First-principles data

compound & space group & theory & remark & result \\
\hline
triclinic C₆H₁₈Cl₄N₂Pd & #2 & r2SCAN+rVV10 & - & energy above hull 46 meV/atom; cohesive energy 3.87 eV/atom; density 1.98 g/cm³ \\
Ca5FeO6 & C2/m & r2SCAN+U & - & energy above hull 34 meV/atom; density 3.71 g/cm³ \\
MnCr2TiSe6 & R3 & r²SCAN & - & energy above hull 94 meV/atom; cohesive energy 3.93 eV/atom; density 5.41 g/cm³ \\
triclinic K₂TlMnBr₆ & #2 & r2SCAN+U+rVV10 & - & energy above hull 38 meV/atom; density 4.31 g/cm³; formation energy with spin-orbit coupling -1.350 eV/atom \\
orthorhombic Cs₂NiFeS₄ & #70 & r2SCAN+rVV10 & - & energy above hull 48 meV/atom; cohesive energy 3.91 eV/atom; density 3.74 g/cm³ \\
tetragonal Cs₃RhF₇ & #127 & r²SCAN & - & energy above hull 0.0 meV/atom; cohesive energy 3.79 eV/atom; density 4.71 g/cm³ \\
tetragonal Ba₂Cu₂SeSF₂ & #99 & r²SCAN & - & energy above hull 3 meV/atom; cohesive energy 4.65 eV/atom; density 5.80 g/cm³ \\
rhombohedral InNbO₃ & #148 & r²SCAN & - & energy above hull 61 meV/atom; cohesive energy 5.76 eV/atom; density 4.80 g/cm³ \\
triclinic KBi₂Cl₇ & #2 & r2SCAN+rVV10 & - & energy above hull 1 meV/atom; cohesive energy 2.99 eV/atom; density 4.13 g/cm³; formation energy with spin-orbit coupling -1.385 eV/atom \\
monoclinic Rb₅ErMo₄O₁₆ & #13 & r²SCAN & 4f levels left out & energy above hull 0.0 meV/atom; density 4.34 g/cm³ \\